According to DFT (r2SCAN), the Hf0.8Mg0.2O1.8/GaN interface (remark: a learned potential made the glass) has an insulator mass density ρ of 8.253 g/cm³ and an ε∞ of the gate dielectric of 3.931.
According to DFT (r2SCAN), the BaZrO3/4H-SiC interface (remark: a learned potential made the glass) has an insulator mass density ρ of 4.90 g/cm³ and an ε∞ of the gate dielectric of 3.51.
According to DFT (r2SCAN), amorphous Hf0.6Mg0.4O1.6 on 4H-SiC (remark: a learned potential made the glass) has an insulator mass density ρ of 7.271 g/cm³ and an ε∞ of the gate dielectric of 3.674.
According to DFT (r2SCAN), amorphous Hf0.8Zn0.2O1.8 on GaN (remark: a learned potential made the glass) has an insulator mass density ρ of 8.509 g/cm³ and an ε∞ of the gate dielectric of 4.063.
According to DFT (r2SCAN), the Ta0.8Hf0.2O2.06N0.23/GaN interface (remark: a learned potential made the glass) has an insulator mass density ρ of 7.377 g/cm³ and an ε∞ of the gate dielectric of 4.130.
According to DFT (r2SCAN), amorphous Ti0.7Nb0.3O1.84N0.2 on GaN (remark: a learned potential made the glass) has an insulator mass density ρ of 3.702 g/cm³ and an ε∞ of the gate dielectric of 4.963.
At the DFT (r2SCAN) level, the Ti0.9Y0.1O1.95/4H-SiC interface (remark: a learned potential made the glass) shows an insulator mass density ρ of 3.67 g/cm³ and an ε∞ of the gate dielectric of 4.75.
According to DFT (r2SCAN), amorphous La0.8Sr0.2O1.4 on GaN (remark: a learned potential made the glass) has an insulator mass density ρ of 5.525 g/cm³ and an ε∞ of the gate dielectric of 3.875.
According to DFT (r2SCAN), amorphous Ge0.9Zr0.1O2 on monolayer MoS2 (remark: a learned potential made the glass; this method failed its lab check) has an insulator mass density ρ of 3.614 g/cm³ and an ε∞ of the gate dielectric of 2.650.
According to DFT (r2SCAN), the Si0.8Al0.2O1.9/GaN interface (remark: a learned potential made the glass) has an insulator mass density ρ of 2.26 g/cm³ and an ε∞ of the gate dielectric of 2.17.
According to DFT (r2SCAN), the Mg2Ta2O7/SiGe interface (remark: a learned potential made the glass; this method failed its lab check) has an insulator mass density ρ of 5.993 g/cm³ and an ε∞ of the gate dielectric of 3.487.
At the DFT (r2SCAN) level, the Si0.1Hf0.9O2/single-layer MoSe2 interface (remark: a learned potential made the glass; this method failed its lab check) shows an insulator mass density ρ of 8.129 g/cm³ and an ε∞ of the gate dielectric of 3.819.
According to DFT (r2SCAN), the Zr0.6Be0.4O1.6/4H-SiC interface (remark: a learned potential made the glass) has an insulator mass density ρ of 4.483 g/cm³ and an ε∞ of the gate dielectric of 3.962.
At the DFT (r2SCAN) level, amorphous Ta2O5 on GaAs (remark: a learned potential made the glass; this method failed its lab check) shows an insulator mass density ρ of 6.855 g/cm³ and an ε∞ of the gate dielectric of 3.909.